crystal, experimental value, method, remark, result
Fd-3m HfMo2(110) on Pbam Bi2Al4O9(001), -, r2SCAN+rVV10 with HSE06 band edges, this method failed a lab check: a barrier's change between two metals on one substrate, Schottky barrier to the conduction band 1.22 eV; Schottky barrier to the valence band 2.64 eV
4H-SiC covered by a-Hf₀.₆Nb₀.₄O₂.₂, -, r2SCAN with hybrid band edges, a learned potential made the glass; this method failed a lab check: barrier for electrons, conduction band discontinuity (Hf₀.₆Nb₀.₄O₂.₂ minus 4H-SiC) 0.154 eV
hexagonal zirconium(0001) on top of tetragonal InGaP₂(112) [zincblende (110)], -, r2SCAN+rVV10 with HSE06 band edges, this method failed a lab check: a barrier's change between two metals on one substrate, Schottky barrier to the conduction band 0.61 eV; Schottky barrier to the valence band 1.17 eV
ZrNi on 6H-SiC(0001), -, r2SCAN with HSE06 band edges, this method failed its lab check, Schottky barrier to the conduction band 0.78 eV; Schottky barrier to the valence band 2.13 eV
I41/amd YSi2(001) on Pnma Sb2Se3(100), -, r2SCAN+rVV10 with HSE06 band edges, this method failed a lab check: a barrier's change between two metals on one substrate, Schottky barrier to the conduction band 0.68 eV; Schottky barrier to the valence band 0.67 eV
4H-SiC covered by a-Nb₀.₆Y₀.₄O₁.₈N₀.₂, -, r2SCAN with hybrid band edges, a learned potential made the glass; this method failed a lab check: barrier for electrons, conduction band discontinuity (Nb₀.₆Y₀.₄O₁.₈N₀.₂ minus 4H-SiC) -0.646 eV
monoclinic molybdenum dioxide (101̄) on top of tetragonal AlGaAs₂(100) [zincblende (110)], -, r2SCAN+rVV10 with HSE06 band edges, this method failed a lab check: a barrier's change between two metals on one substrate, Schottky barrier to the conduction band 1.32 eV; Schottky barrier to the valence band 0.432 eV
cubic hafnium dodecaboride (110) on top of monoclinic Mg₃P₂O₈(011), -, r2SCAN+rVV10 with HSE06 band edges, this method failed a lab check: a barrier's change between two metals on one substrate, Schottky barrier to the conduction band 2.93 eV; Schottky barrier to the valence band 4.32 eV
hexagonal close-packed osmium(0001) on top of orthorhombic scandium aluminate (100), -, r2SCAN+rVV10 with HSE06 band edges, this method failed a lab check: a barrier's change between two metals on one substrate, Schottky barrier to the conduction band 2.63 eV; Schottky barrier to the valence band 3.90 eV
"Fm-3m Pt(100) on P-3m1 SrZn2P2(10-11), fit 3", -, r2SCAN+rVV10 with HSE06 band edges, this method failed a lab check: a barrier's change between two metals on one substrate, Schottky barrier to the conduction band 0.506 eV; Schottky barrier to the valence band 0.940 eV
AuAl2 on 3C-SiC(001), -, r2SCAN with HSE06 band edges, this method failed its lab check, Schottky barrier to the conduction band 0.60 eV; Schottky barrier to the valence band 1.62 eV
interface between Ti₄P₃ and AlGaN₂(0001), -, r2SCAN with HSE06 band edges, this method failed its lab check, Schottky barrier to the conduction band 1.13 eV; Schottky barrier to the valence band 3.05 eV
interface between dicopper antimonide and AlGaN₂(101̄0), -, r2SCAN with HSE06 band edges, this method failed its lab check, Schottky barrier to the conduction band 2.00 eV; Schottky barrier to the valence band 2.18 eV
interface between molybdenum mononitride and indium arsenide (110), -, r2SCAN with HSE06 band edges, this method failed a lab check: a barrier's change between two contacts on one III–V crystal; this method failed a lab check: a barrier's change between two nitrides or other such compounds on Si or Ge, Schottky barrier to the conduction band -0.466 eV; Schottky barrier to the valence band 0.715 eV
"face-centered cubic gold(100) on top of cubic zinc gallate (110), fit 4", -, r2SCAN+rVV10 with HSE06 band edges, this method failed a lab check: a barrier's change between two metals on one substrate, Schottky barrier to the conduction band 1.03 eV; Schottky barrier to the valence band 3.39 eV
face-centered cubic platinum(111) on top of hexagonal molybdenum disulfide (0001), Pt on MoS2: Schottky barrier for electrons 0.23 eV (Arrhenius), r2SCAN+rVV10 with HSE06 band edges, this method failed a lab check: a barrier's change between two metals on one substrate, Schottky barrier to the conduction band 0.836 eV; Schottky barrier to the valence band 0.610 eV